[r2SCAN+rVV10] Hg₄SiO₄ in P4̄2₁c, tetragonal: ΔH_f = -1.17 eV/atom
[DFT-r2SCAN] In₄Pd₂Y₅ in Pbam, orthorhombic: ΔH_f = -0.80 eV/atom
[DFT-r2SCAN] Zn₂Rh₅Zr in I4/mmm, tetragonal: ΔH_f = -0.57 eV/atom
[DFT-r2SCAN] MgGaIrCa in R3m, rhombohedral: ΔH_f = -0.41 eV/atom
[DFT-r2SCAN] Ti45Se16 in C2/m: ΔH_f = -0.74 eV/atom
[DFT-r2SCAN] Au₆AgBa₁₂ in Im3̄, cubic: ΔH_f = -0.51 eV/atom
[DFT-HSE06] MnRu2As in Fm-3m: ΔH_f = -0.33 eV/atom
[DFT-HSE06] FeMnWMoV₄ in Pmm2, orthorhombic, (1+1) SL: ΔH_f = 0.18 eV/atom
[DFT-r2SCAN] Zn₃AuAg in Cmcm, orthorhombic: ΔH_f = -0.08 eV/atom
[DFT-r2SCAN] InAl2As2Sb in Pm: ΔH_f = -0.40 eV/atom
[r2SCAN+rVV10] Ca7Sb3N2 in I4/mmm: ΔH_f = -1.26 eV/atom
[DFT-r2SCAN] Er11In6Si4 in I4/mmm: ΔH_f = -0.72 eV/atom
[DFT-r2SCAN] SnRu₅Zr₄ in P4/mmm, tetragonal: ΔH_f = -0.62 eV/atom
[DFT-r2SCAN] Sn₃AlPt₂Ca₂ in Cm, monoclinic: ΔH_f = -0.82 eV/atom
[SCAN] Hg3Zn3S4Se2 in P3m1 (remark: doubtful: it includes the strain energy of another functional's geometry): ΔH_f = -0.48 eV/atom
[DFT-PBEsol] LaNiGe in I41md: ΔH_f = -0.74 eV/atom
[rev-vdW-DF2] ordered Hf₀.₅Zr₀.₅Fe₂ in P3̄m1, trigonal (remark: doubtful: it includes the strain energy of another functional's geometry): ΔH_f = -0.30 eV/atom
[DFT-r2SCAN] InNi₂La₄B₆ in R3̄m, rhombohedral: ΔH_f = -0.53 eV/atom
[DFT-r2SCAN] ordered AgTe₀.₅S₀.₅ in C2, monoclinic: ΔH_f = -0.04 eV/atom
[r2SCAN+U] MgNpO4 in Cmmm: ΔH_f = -2.98 eV/atom
[r2SCAN+U] HgCuAg₂F₆ in P2₁/c, monoclinic: ΔH_f = -1.51 eV/atom
[DFT-r2SCAN] NiAcO₃ in Pm3̄m, cubic, nonmagnetic calculation: ΔH_f = -2.45 eV/atom
[optB86b-vdW] V5Ge3 in I4/mcm: ΔH_f = -0.39 eV/atom [lab value: formation enthalpy -331.8 kJ/mol (tetragonal, 298 K)]
[r2SCAN+rVV10] GaGe2SbTe6 in P1: ΔH_f = -0.08 eV/atom